Formula & Symmetry & Method & Remark & Result \\
\hline
rhombohedral K7NaO12Sn8 & No. 146 & hybrid DFT (HSE06) & - & energy above competing phases 21 meV/atom \\
tetragonal Au4BrCs4K & No. 123 & r2SCAN+rVV10 & with spin-orbit coupling & energy above competing phases 32 meV/atom \\
monoclinic AgCu2O4Sb & No. 6 & r2SCAN+rVV10 & - & energy above competing phases 104 meV/atom; states at Fermi level 0.08 per eV per atom \\